DFT results

Compound & Symmetry & Functional & Remark & Result \\
\hline
Cs$_{2}$NaYCl$_{6}$ & Fm$\bar{3}$m & GGA-PBEsol & - & unit cell volume 1210 Å³; number of atoms in the cell 40 \\
KNbO$_{3}$ & Pm$\bar{3}$m & BEEF-vdW & - & unit cell volume 65.95 Å³; number of formula units Z 1; volume per atom 13.19 Å³ \\
CeRh$_{2}$Au & Fm$\bar{3}$m & r²SCAN & - & unit cell volume 283.8 Å³; number of formula units Z 4 \\
WN & P6$_{3}$/mmc & PET-OMat-S (machine-learned potential) & - & unit cell volume 40.81 Å³; number of formula units Z 2; volume per atom 10.20 Å³ \\
Rb$_{2}$Pt & Fm$\bar{3}$m & GGA-PBEsol & - & unit cell volume 461.5 Å³; number of atoms in the cell 12 \\
Mg2MoPt3 & P4/mmm & MACE-MPA-0 (machine-learned potential) & - & unit cell volume 93.82 Å³; number of formula units Z 1; volume per atom 15.64 Å³ \\
C$_{16}$H$_{15}$FN$_{2}$O$_{4}$ & P$\bar{1}$ & r²SCAN+rVV10 & - & unit cell volume (Z = 2) 740.2 Å³ \\
MoO$_{2}$F$_{2}$ & P6$_{3}$ & r²SCAN+rVV10 & - & unit cell volume (Z = 6) 485.1 Å³ \\
Cd$_{3}$S$_{2}$Te & P3m1 & GGA-PBE & - & unit cell volume (Z = 1) 175.2 Å³ \\
AgRh$_{3}$Pt$_{5}$ & Fmm2 & r²SCAN & - & unit cell volume (Z = 4) 538.2 Å³ \\
Mg$_{2}$LaZn$_{4}$ & I4/mmm & GGA-PBEsol & - & unit cell volume 264.2 Å³; number of atoms in the cell 14 \\
PbTiO$_{3}$ & P2$_{1}$/m & GGA-PBEsol & - & unit cell volume 151.8 Å³; number of formula units Z 2 \\
hexagonal diamond Si & - & GGA-PBEsol & - & unit cell volume 80.02 Å³; number of atoms in the cell 4 \\
Y$_{5}$Ir$_{4}$Si$_{14}$ & P2$_{1}$/c & r²SCAN & - & unit cell volume 797.6 Å³; number of atoms in the cell 46 \\
CrMn$_{2}$Pt & Fm$\bar{3}$m & MS-B86bl & doubtful & unit cell volume (16 atoms) 231.1 Å³ \\
Cs$_{2}$SnIClBr$_{2}$ & Pm & HSE & - & unit cell volume (7 atoms) 342.0 Å³ \\
KCu4Se3 & P4/mmm & MACE-MPA-0 (machine-learned potential) & - & unit cell volume 163.0 Å³; number of formula units Z 1; volume per atom 20.37 Å³ \\
ZnAl$_{3}$ & C2/m & vdW-DF & - & unit cell volume (8 atoms) 135.4 Å³ \\
Sc$_{6}$RhSn$_{2}$ & P$\bar{6}$2m & r²SCAN & - & unit cell volume (Z = 1) 202.0 Å³ \\
orthorhombic tridymite (SiO$_{2}$) & C222$_{1}$ & PET-OMat-S (machine-learned potential) & - & unit cell volume (24 atoms) 375.3 Å³ \\
Co$_{2}$SbAsS$_{2}$ & P2$_{1}$ & GGA-PBE & - & unit cell volume (12 atoms) 187.2 Å³; volume per atom 15.60 Å³ \\
MoCu4Al3 & P4/mmm & HSE & - & unit cell volume 106.4 Å³; number of atoms in the cell 8 \\
Mg$_{3}$Cd$_{3}$Cu$_{2}$O$_{8}$ & Pmm2 & SevenNet-l3i5 (machine-learned potential) & - & unit cell volume 181.0 Å³; number of formula units Z 1; volume per atom 11.31 Å³ \\
Janus SnSSe & P3m1 & PBE+D3(BJ) & - & unit cell volume (3 atoms) 71.76 Å³ \\